Calculated properties

HSE06+D3 gives C12H14N2O2Te4 in P21/c a unit cell volume (Z = 2) of 907.0 Å³.
r2SCAN gives KBiHfTiO6 in F-43m a unit cell volume of 510.5 Å³ and a number of formula units Z of 4.